First-principles data

Within r2SCAN, Gd$_3$MgH$_8$ (Pm$\bar{3}$m, no. 221) is found to have a unit-cell volume of 137.6 Å³ and a number of formula units Z of 1. Within r2SCAN, LiTlO$_2$ (P3m1, no. 156) is found to have a unit-cell volume of 51.56 Å³ and a number of atoms in the cell of 4. Within r2SCAN+U, CaFe$_3$O$_6$ (R$\bar{3}$, no. 148) is found to have a unit-cell volume (hexagonal axes) of 643.8 Å³, a number of atoms in the cell of 60 and a volume per atom of 10.73 Å³. PtIrSi$_2$ (Pmn2$_1$, no. 31) was studied in PBE, where its unit-cell volume (8 atoms) equals 119.8 Å³ and its volume per atom equals 14.97 Å³. BaP2B2O7 (R-3m) was studied in PBEsol, where its unit-cell volume (hexagonal axes, Z = 3) equals 431.9 Å³. Sr$_2$CaN$_6$ (C2/m, no. 12) was studied in PBE, where its unit-cell volume equals 263.5 Å³ and its number of atoms in the cell equals 18. Within rSCAN, MgScIrPt (P4mm, no. 99) is found to have a unit-cell volume of 64.46 Å³, a number of atoms in the cell of 4 and a volume per atom of 16.11 Å³. YCu$_4$In$_8$ (I4/mmm, no. 139) was studied in r2SCAN, where its unit-cell volume (26 atoms) equals 516.1 Å³ and its volume per atom equals 19.85 Å³. Within HSE06, AlCrO$_3$ (R32, no. 155) is found to have a unit-cell volume (hexagonal axes, Z = 6) of 271.2 Å³. Within r2SCAN, Zr$_6$MoW$_3$ (Amm2, no. 38) is found to have a unit-cell volume (20 atoms) of 395.6 Å³. ScCo2In (Cmmm) was studied in HSE06, where its unit-cell volume (8 atoms) equals 116.3 Å³. Within PBE, W2HfSnSe8 (C2/m) is found to have a unit-cell volume of 605.0 Å³ and a number of atoms in the cell of 24. Within PBEsol, zirconium disulfide (ZrS$_2$) (Fd$\bar{3}$m, no. 227) is found to have a unit-cell volume of 1091 Å³ and a number of atoms in the cell of 48. SrCu$_2$O$_2$ (I4$_1$/amd, no. 141) was studied in B3LYP, where its unit-cell volume (Z = 4) equals 309.4 Å³. TiMo$_2$SnS$_8$ (C2/m, no. 12) was studied in PBE, where its unit-cell volume (Z = 2) equals 499.8 Å³. HZO (HfZrO$_4$) (P2$_1$/c, no. 14) was studied in MACE-MPA-0 (machine-learned potential), where its unit-cell volume (12 atoms) equals 156.4 Å³.